{"formula": "amorphous 73.4SnO2-13.3Al2O3-13.3In2O3 (mol%)", "xc": "r2SCAN meta-GGA", "remark": "a learned potential made the glass", "total dielectric constant (electronic + ionic)": 13.181}
{"formula": "GeAsS", "sg": "Pnna", "xc": "r2SCAN+rVV10", "C11 [GPa]": 74.5, "C12 [GPa]": 41.3, "C13 [GPa]": 13.3, "C22 [GPa]": 80.3, "C23 [GPa]": 12.4, "C33 [GPa]": 24.9}
{"formula": "Mn3Fe2Ti(PO4)6", "sg": "P1, no. 1", "xc": "r2SCAN+U", "C11 [GPa]": 236, "C12 [GPa]": 108, "C13 [GPa]": 92.1, "C22 [GPa]": 238, "C23 [GPa]": 92.2, "C33 [GPa]": 180}
{"formula": "Co4Ni3Ag", "sg": "P-4m2, no. 115", "case": "Vac_Co[0] center (site 1 of 3), 32-site supercell", "xc": "r2SCAN meta-GGA", "DOS near EF (about ±0.4 eV) [states/eV per atom]": 0.955, "spin polarisation near the Fermi level [%]": -70.79, "total spin magnetic moment of the cell [μB]": 35.89, "maximum spin magnetic moment on a single atom [μB]": 2.061}